formula, symmetry, method, result
iron gallium antimonide Fe4GaSb12, Im-3, DFT-r2SCAN, unit cell volume 783.0 Å³; number of atoms in the cell 34
ordered In2Se0.5S2.5, P3m1, r2SCAN+rVV10, conventional cell volume 245.6 Å³; number of atoms in the cell 10
CrMn2Pt9, P4/mmm, DFT-r2SCAN, unit-cell volume (12 atoms) 178.6 Å³; volume per atom 14.88 Å³
As1 Bi3 Cd1 Ge2 Mg1, P1, DFT (LDA), cell volume V 243.5 Å³; number of atoms in the cell 8
trilithium antimonide, Pm-3n, DFT-r2SCAN, unit cell volume (8 atoms) 143.6 Å³; volume per atom 17.95 Å³
zinc monoselenide, P63mc, r2SCAN+rVV10, unit cell volume 359.0 Å³; number of atoms in the cell 16
sodium lithium bromide Na4LiBr5, I4/mmm, DFT-r2SCAN, unit-cell volume 505.7 Å³; number of formula units Z 2
sodium aluminum selenide NaAlSe2, I4/mcm, DFT-r2SCAN, cell volume V (16 atoms) 369.8 Å³